DFT results

When Ca2OS [R-3m] is calculated with PET-OMat-S (machine-learned potential), the unit cell volume (hexagonal axes, Z = 3) is 221.0 Å³ and the volume per atom is 18.41 Å³.
We ran PET-OMAD-S (machine-learned potential) on Ga2Al4As3Sb3 [Cm] and found that its unit-cell volume (24 atoms) is 617.1 Å³.
We ran r2SCAN on LaCoAl6 [P4/mmm] and found that its unit cell volume is 148.1 Å³, its number of atoms in the cell is 8 and its volume per atom is 18.52 Å³.
We ran PBE on TaVN2 [P-6m2] and found that its unit cell volume (Z = 1) is 39.42 Å³ and its volume per atom is 9.854 Å³.